DFT results

Formula, Space group, Theory, Result
orthorhombic LaTiN2, "Pmmn, no. 59", r2SCAN, field gradient Vzz (La) -7.02 ×10²¹ V/m²; field gradient's asymmetry (La) 0.39; quadrupole coupling size (La) 35.0 MHz; highest NQR line (La) 7.38 MHz; field gradient Vzz (Ti) -3.65 ×10²¹ V/m²; field gradient's asymmetry (Ti) 0.58
tetragonal TiRh2Ni, "P4/mmm, no. 123", GAM, density of states within about 0.2 eV of the Fermi level 1.147 states/eV per atom; mean Fermi velocity 2.772 10⁵ m/s